DFT results

| formula | symmetry | theory | result |
|---|---|---|---|
| LuY2Ga3O9 | #185 | r²SCAN | unit cell volume 363.6 Å³; number of atoms in the cell 30 |
| Heusler LuPt2In | - | r²SCAN | volume of the conventional unit cell (Z = 4) 297.4 Å³; volume per atom 18.59 Å³ |
| Ag2ZnScF7 | Imm2 | r²SCAN | cell volume (Z = 4) 615.1 Å³ |
| InSn | P63/mmc | HSE06 | cell volume V (4 atoms) 116.2 Å³; volume per atom 29.05 Å³ |
| Cd4Sn2S3Se3 | Cm | MACE-MPA-0 (machine-learned potential) | cell volume 568.4 Å³; number of atoms in the cell 24 |
| W2ZrS5Te | #156 | SCAN+rVV10 | cell volume 183.8 Å³; number of formula units Z 1; volume per atom 20.43 Å³ |
| Ca7CuMg16F48 | #12 | r²SCAN0 | volume of the conventional unit cell (Z = 2) 1820 Å³ |
| CaSrTi2O6 | #99 | MACE-MPA-0 (machine-learned potential) | volume of the unit cell 121.8 Å³; number of formula units Z 1 |
| GaAlP2 | R3m | PET-OMAD-S (machine-learned potential) | cell volume V (hexagonal axes) 243.5 Å³; number of formula units Z 3; volume per atom 20.29 Å³ |
| KSb5S8 | #7 | revPBE+D3 | unit cell volume (Z = 4) 1343 Å³; volume per atom 23.99 Å³ |
| TaMo2W3 | #123 | vdW-DF2 | conventional cell volume 103.8 Å³; number of atoms in the cell 6 |
| L12 CrPd3 | Pm-3m | PET-OMat-S (machine-learned potential) | unit cell volume 59.26 Å³; number of atoms in the cell 4; volume per atom 14.81 Å³ |
| K4Tc2NCl9 | #123 | r²SCAN | unit cell volume 432.8 Å³; number of atoms in the cell 16 |
| Sc3PdO | #140 | PBEsol | unit cell volume 318.6 Å³; number of formula units Z 4; volume per atom 15.93 Å³ |
| PdSe | #194 | MACE-MPA-0 (machine-learned potential) | unit-cell volume 76.53 Å³; number of atoms in the cell 4 |
| Na2TaBiO6 | R3 | r²SCAN | unit cell volume (hexagonal axes) 371.5 Å³; number of atoms in the cell 30 |
| Li2Cr3SbO8 | #186 | r²SCAN+U | unit-cell volume (28 atoms) 282.5 Å³; volume per atom 10.09 Å³ |
| La2TeS2 | #70 | HSE06 | volume of the conventional unit cell 2778 Å³; number of formula units Z 16; volume per atom 34.72 Å³ |
| Ti2FeCu | #123 | r²SCAN | volume of the conventional unit cell 55.56 Å³; number of formula units Z 1 |
| Ca2Pb3O8 | #12 | SevenNet-l3i5 (machine-learned potential) | cell volume 412.5 Å³; number of atoms in the cell 26; volume per atom 15.87 Å³ |
| Mo2TiCrN4 | #10 | PET-OMat-S (machine-learned potential) | unit-cell volume 77.18 Å³; number of formula units Z 1; volume per atom 9.648 Å³ |
| PbSb2O6-type SrSb2O6 | #162 | MACE-MPA-0 (machine-learned potential) | cell volume 135.4 Å³; number of formula units Z 1 |
| HfV2O7 | #148 | r²SCAN+U+rVV10 | volume of the conventional unit cell (hexagonal axes, Z = 24) 3960 Å³; volume per atom 16.50 Å³ |
| CuSn3O4 | P4mm | PBE+D3(BJ) | cell volume V 131.0 Å³; number of formula units Z 1 |
| Na3Cu2FeO6 | #12 | r²SCAN+U | unit cell volume (24 atoms) 245.8 Å³ |
| PbMgO2 | P4/nmm | PBE | cell volume 123.0 Å³; number of atoms in the cell 8; volume per atom 15.37 Å³ |
| NaSn | P4/mmm | PBEsol | volume of the unit cell (Z = 1) 50.52 Å³; volume per atom 25.26 Å³ |
| TiMnRhSn | #216 | HSE12 | unit cell volume (Z = 4) 232.9 Å³; volume per atom 14.56 Å³ |
| ScRhPtSn | I-4m2 | PBEsol | unit cell volume (8 atoms) 132.4 Å³; volume per atom 16.55 Å³ |
| Ca3Ir4Sn4 | #217 | PBEsol | unit-cell volume 506.3 Å³; number of formula units Z 2; volume per atom 23.02 Å³ |
| Cs3Lu2I9 | #164 | PBE | volume of the unit cell 671.9 Å³; number of atoms in the cell 14; volume per atom 47.99 Å³ |
| ordered GaSe0.5S0.5 | #160 | LDA | unit cell volume (hexagonal axes) 265.4 Å³; number of atoms in the cell 12 |